YRhIn5 (P4/mmm) by DFT-r2SCAN -> Im ε$_{inter}$ at ħω = 0.5 eV 34, Im ε$_{inter}$ at ħω = 0.75 eV 32, Im ε$_{inter}$ at ħω = 1 eV 30, Im ε$_{inter}$ at ħω = 1.25 eV 25, Im ε$_{inter}$ at ħω = 1.5 eV 26, Im ε$_{inter}$ at ħω = 2 eV 26
Y8S7 (Fm-3m) by DFT-r2SCAN -> Im ε$_{inter}$ at ħω = 3 eV 2.6, Im ε$_{inter}$ at ħω = 5 eV 2.7
ZrAgB (R3m) by DFT-r2SCAN -> Im ε$_{inter}$ at ħω = 0.5 eV 72, Im ε$_{inter}$ at ħω = 0.75 eV 53, Im ε$_{inter}$ at ħω = 1 eV 68, Im ε$_{inter}$ at ħω = 1.25 eV 41, Im ε$_{inter}$ at ħω = 1.5 eV 34, Im ε$_{inter}$ at ħω = 2 eV 17
La2NiPdP2 (P-6m2) by DFT-r2SCAN -> Im ε$_{inter}$ at ħω = 0.5 eV 10, Im ε$_{inter}$ at ħω = 0.75 eV 3.7, Im ε$_{inter}$ at ħω = 1 eV 7.4, Im ε$_{inter}$ at ħω = 1.25 eV 23, Im ε$_{inter}$ at ħω = 1.5 eV 19, Im ε$_{inter}$ at ħω = 2 eV 13